Computed values

[r2SCAN meta-GGA] Y2Tc3Rh (space group #194), spin-orbit: if heavy: ω_log (r2SCAN, with any SOC correction) = 12.8 meV, clean-limit London penetration depth (r2SCAN, with any spin-orbit correction) = 52 nm, coherence length ξ of the defect-free superconductor from r2SCAN, with any correction for spin-orbit interaction = 498 nm, relative spread of the superconducting gap over the Fermi surface (r2SCAN, with any SOC correction) = 118 %, λ_ep⟨(ħω)²⟩ in r²SCAN, including any correction for spin–orbit coupling = 133 meV²